Computed values

Formula, Symmetry, Theory, Result
InSn4S5, I4/m, DFT-r2SCAN, V_zz at the In nucleus 1.96 ×10²¹ V/m²; EFG asymmetry parameter η at the In site 0.00; magnitude of C_Q(In) 36.7 MHz; highest NQR transition frequency for In 6.11 MHz; V_zz at the Sn nucleus -2.15 ×10²¹ V/m²; EFG asymmetry parameter η at the Sn site 0.85
Ce2MnN3, Immm, DFT-r2SCAN, V_zz at the Mn nucleus -5.51 ×10²¹ V/m²; EFG asymmetry parameter η at the Mn site 0.74; magnitude of C_Q(Mn) 44.0 MHz; highest NQR transition frequency for Mn 12.1 MHz
Na2Ba6Mn2Ta2O17, P-3m1, r2SCAN+U, V_zz at the Na nucleus -0.41 ×10²¹ V/m²; EFG asymmetry parameter η at the Na site 0.00; magnitude of C_Q(Na) 1.03 MHz; highest NQR transition frequency for Na 0.513 MHz; V_zz at the Mn nucleus 0.112 ×10²¹ V/m²; EFG asymmetry parameter η at the Mn site 0.00
SrCaZn2, Amm2, DFT-r2SCAN, V_zz at the Sr nucleus 1.30 ×10²¹ V/m²; EFG asymmetry parameter η at the Sr site 0.67; magnitude of C_Q(Sr) 9.59 MHz; highest NQR transition frequency for Sr 1.54 MHz; V_zz at the Ca nucleus 1.00 ×10²¹ V/m²; EFG asymmetry parameter η at the Ca site 0.56
Mg4Ir3Zn, I4/mmm, DFT-r2SCAN, V_zz at the Mg nucleus -0.68 ×10²¹ V/m²; EFG asymmetry parameter η at the Mg site 0.11; magnitude of C_Q(Mg) 3.28 MHz; highest NQR transition frequency for Mg 0.980 MHz; V_zz at the Zn nucleus -2.96 ×10²¹ V/m²; EFG asymmetry parameter η at the Zn site 0.00
TaFe4Ni15, P4/mmm, DFT-r2SCAN, V_zz at the Ta nucleus 1.06 ×10²¹ V/m²; EFG asymmetry parameter η at the Ta site 0.00; magnitude of C_Q(Ta) 81.0 MHz; highest NQR transition frequency for Ta 17.4 MHz
TlBa2Cu2AmO7, Pmm2, r2SCAN+U, V_zz at the Tl nucleus -41.3 ×10²¹ V/m²; EFG asymmetry parameter η at the Tl site 0.74; V_zz at the Ba nucleus -5.19 ×10²¹ V/m²; EFG asymmetry parameter η at the Ba site 0.19; magnitude of C_Q(Ba) 29.6 MHz; highest NQR transition frequency for Ba 14.9 MHz
Y4CoGa, C2/c, DFT-r2SCAN, V_zz at the Co nucleus -1.93 ×10²¹ V/m²; EFG asymmetry parameter η at the Co site 0.77; magnitude of C_Q(Co) 19.6 MHz; highest NQR transition frequency for Co 3.94 MHz; V_zz at the Ga nucleus 7.06 ×10²¹ V/m²; EFG asymmetry parameter η at the Ga site 0.17
Chevrel-phase NaMo6Se8, -, DFT-r2SCAN, V_zz at the Na nucleus -1.18 ×10²¹ V/m²; EFG asymmetry parameter η at the Na site 0.00; magnitude of C_Q(Na) 2.98 MHz; highest NQR transition frequency for Na 1.49 MHz; V_zz at the Mo nucleus 2.30 ×10²¹ V/m²; EFG asymmetry parameter η at the Mo site 0.97
Ni4RhPt4, I4/mmm, DFT-r2SCAN, V_zz at the Ni nucleus 1.18 ×10²¹ V/m²; magnitude of C_Q(Ni) 4.62 MHz; highest NQR transition frequency for Ni 2.58 MHz; V_zz at the Rh nucleus 6.65 ×10²¹ V/m²; EFG asymmetry parameter η at the Rh site 0.00
NaAuS4O14, P2_1/c, DFT-r2SCAN, V_zz at the Na nucleus 0.49 ×10²¹ V/m²; EFG asymmetry parameter η at the Na site 0.49; magnitude of C_Q(Na) 1.23 MHz; highest NQR transition frequency for Na 0.638 MHz
Ca6RhAg2, P-62m, DFT-r2SCAN, V_zz at the Rh nucleus 5.70 ×10²¹ V/m²; EFG asymmetry parameter η at the Rh site 0.00; V_zz at the Ag nucleus 0.60 ×10²¹ V/m²; EFG asymmetry parameter η at the Ag site 0.00
HfTi2PdN, P4/mmm, DFT-r2SCAN, V_zz at the Hf nucleus -25.6 ×10²¹ V/m²; EFG asymmetry parameter η at the Hf site 0.00; magnitude of C_Q(Hf) 2090 MHz; highest NQR transition frequency for Hf 448 MHz; V_zz at the Ti nucleus -8.73 ×10²¹ V/m²; EFG asymmetry parameter η at the Ti site 0.06
Cd3In2Cl8, C2/m, r2SCAN+rVV10, V_zz at the In nucleus -2.93 ×10²¹ V/m²; EFG asymmetry parameter η at the In site 0.32; magnitude of C_Q(In) 54.6 MHz; highest NQR transition frequency for In 9.02 MHz
Na2YIO6, P2_1/c, DFT-r2SCAN, V_zz at the Na nucleus -0.68 ×10²¹ V/m²; EFG asymmetry parameter η at the Na site 0.18; magnitude of C_Q(Na) 1.71 MHz; highest NQR transition frequency for Na 0.862 MHz; V_zz at the Y nucleus 1.85 ×10²¹ V/m²; EFG asymmetry parameter η at the Y site 0.90
Ta4Nb5In, P4/mmm, DFT-r2SCAN, V_zz at the In nucleus -2.68 ×10²¹ V/m²; EFG asymmetry parameter η at the In site 0.00; magnitude of C_Q(In) 50.0 MHz; highest NQR transition frequency for In 8.33 MHz